Simulation summary

La7Pt2Ge2 (Imm2) by r2SCAN → energy above the hull (EAH) 72 meV/atom, cohesive energy 5.09 eV per atom, DOS(EF) 0.80 per eV per atom, band value of the electronic specific heat coefficient 20.7 mJ/(mol K²), density ρ 7.66 g/cm3, E_form (SOC) -0.839 eV per atom
Sn₂Ga₅In₄ (P2/m, #10) by r2SCAN → energy above the hull (EAH) 108 meV/atom, cohesive energy 2.65 eV per atom, DOS(EF) 0.39 per eV per atom, band value of the electronic specific heat coefficient 10.0 mJ/(mol K²), density ρ 6.61 g/cm3, E_form (SOC) 0.109 eV per atom